Simulation summary

According to r²SCAN, Ga3InTi5 (P63/mcm, no. 193) has a bulk modulus of 119 GPa.
At the r2SCAN+rVV10 with HSE06 band edges level, S_{Bi} in bismuthinite (bismuth sulfide) (Pnma, no. 62) (4c site (0.01, 0.25, 0.17), most favorable growth conditions for this defect) shows a formation energy with Fermi level in mid gap of 0.95 eV.
At the r²SCAN level, AgAs2Hf6 (P-62m, no. 189) shows a states at the Fermi level per eV per atom of its element (Hf 5d) of 0.82, a states at the Fermi level per eV per atom of its element (Ag 4d) of 0.14, a states at the Fermi level per eV per atom of its element (As 4s) of 0.011 and a states at the Fermi level per eV per atom of its element (As 4p) of 0.091.
At the r2SCAN+DMFT at 600 K with a fixed double counting level, Fe2Rh3Sn3Ti3 (Imm2, no. 44) (double counting: fixed, bands: r2scan, kelvin: 600) shows a magnetic ions' share of the states at the poorer edge of the gap by DMFT, taken as 0 if there is no gap or a wide band sets it of 0.00 %.
At the r²SCAN level, Au4Ga3ScSr2 (P-4m2, no. 115) shows a calculated band gap with spin-orbit coupling of 0.00 eV.
According to Boltzmann transport at a constant relaxation time (r2SCAN's bands fitted to HSE06's, with spin-orbit coupling), InSbTe3 (R3m, no. 160) (temperature: 300, bands: hse06, doping: 19) has a Seebeck coefficient with 10¹⁹ holes per cm³ at 300 K from the bands alone of 178 μV/K, a conductivity mass with 10¹⁹ holes per cm³ at 300 K of 0.27 mₑ, a complexity factor with 10¹⁹ holes per cm³ at 300 K of 1.7, a peak power factor with holes at 300 K for 10 fs of 3.5 μW/(cm K²), a peak power factor with holes at 300 K for 10 fs along the best axis of 3.9 μW/(cm K²) and a ratio of the best axis's peak power factor with holes at 300 K to the worst axis's at that doping of 1.4.
At the r2SCAN+rVV10 level, the (110) surface of MgGa2SnN4 (Pmn21) shows a surface ionization energy of 5.5 eV.
At the r²SCAN level, CdK4Np3O12 (Im-3m, no. 229) shows an electron effective mass of 2.70 electron masses.
According to HSE06, Cl9NaRb3Sc2 (P-3m1, no. 164) has a sizes of the largest moments within atomic spheres (Sc) of 0.33 μB.
According to r²SCAN, Ag3Au12Ni (P4/mmm, no. 123) has a mean Bader basin volume (Ni) of 11.6 Å³, a mean Bader basin volume (Ag) of 15.1 Å³ and a mean Bader basin volume (Au) of 18.0 Å³.
According to r²SCAN, a (0 1 0)-oriented double perovskite IrNaNd2O6 surface (terminated by O over O and Nd, from the bulk band edges) (remark: 4f levels left out) has a surface electron affinity of 4.0 eV.
When Ba3MnNb2O9 (P-3m1) is measured, the static permittivity is 39 (perovskite, ceramic, 9.3 GHz). According to r2SCAN+U and HSE06, Ba3MnNb2O9 (P-3m1) has a static dielectric constant of 58.
At the r²SCAN level, Co2Ir2Rh (Cmmm, no. 65) shows a magnetic moment of 0.0 μB per atom.
According to r2SCAN+U, Ca5La2Mn8O24 (Pm) has a largest atomic moment of 2.50 μB, a magnetisation of 0.00 T and a lead of parallel spins over the best other order of -27.7 meV per magnetic atom.
According to r2SCAN+rVV10, Al2CaSe4 (P4/nbm, no. 125) has an electron mass (in the ab plane) of 0.63 m_e and an electron mass (along c) of 0.25 m_e.
At the HSE06 level, AgF6LiPb (P312, no. 149) shows a lowest optical phonon at the zone centre (negative if imaginary) of -40.77 cm⁻¹.
According to r²SCAN, Au4BaCaSn2 (R-3m, no. 166) has an electrons per atom (filled shells, Ba 5p) of 6.0, a band centre from the Fermi level (filled shells, Ba 5p) of -13.64 eV, an electrons per atom (filled shells, Au 5d) of 9.8, a band centre from the Fermi level (filled shells, Au 5d) of -4.54 eV, an electrons per atom (filled shells, Sn 5s) of 1.7 and a band centre from the Fermi level (filled shells, Sn 5s) of -7.13 eV.
At the r2SCAN+rVV10 level, the Nb2O5(110)–Cr(110) interface (remark: this method failed a lab check: a work of adhesion's change between two substrates) shows a work of separation of 2.20 J/m², a work of adhesion (at most twice the metal's surface energy) of 2.20 J/m² and a contact angle of 107 degrees.
According to HSE06, the Cu_{i}–Ga_{Si} center in alpha-quartz silica has a transition level above valence band (+1/0) of 2.72 eV and a transition level below conduction band (+1/0) of 5.06 eV.
At the r2SCAN+rVV10 with HSE06 band edges level, the HfSiO4(101) [I41/amd]/YBO3(100) [Cmcm] heterojunction shows a valence offset (film less substrate) of -0.20 eV and a conduction offset (film less substrate) of -0.03 eV.
At the PBEsol level, AuMnS2 (R-3m, no. 166) (same cell size and shape as AuCoS2) shows a lowest optical phonon at the zone centre (negative if imaginary) of 84.23 cm⁻¹.
According to r²SCAN, Al2Ti (Pmmn, no. 59) (+1.5% biaxial strain in (001), no Poisson relaxation) has a density of states within about 0.2 eV of the Fermi level of 0.620 states/eV per atom, an energy relative to the unstrained cell of 4.805 meV/atom and a mean in-plane stress, positive in tension of 3.319 GPa.
According to r²SCAN, Al3Au5 (Cm, no. 8) has a nearest neighbours (Au–Al) of 2.50 Å.
According to r²SCAN, GaMnSi (I4/mmm, no. 139) has an electrons per atom (filled shells, Si 3p) of 2.7 and a band centre from the Fermi level (filled shells, Si 3p) of -5.05 eV.